Computed values

formula	symmetry	theory	volume of the unit cell [Å³]	number of atoms in the cell
AlInGa2P3As	Cm	hybrid DFT (HSE06)	356.0	16